{"formula": "MnAl2Si", "sg": "P42/mnm", "xc": "r²SCAN", "net moment [μB/formula unit]": 0.00}
{"formula": "CoNiZn2", "sg": "P4/mmm", "xc": "r2SCAN+rVV10", "remark": "other calculations of this phase find no net moment", "net moment [μB/formula unit]": 1.49}
{"formula": "SiP2N4S", "sg": "Cc", "xc": "r2SCAN+rVV10", "net moment [μB/formula unit]": 0.00}
{"formula": "Na3AsS4", "sg": "I-43m", "xc": "r²SCAN", "net moment [μB/formula unit]": 0.00}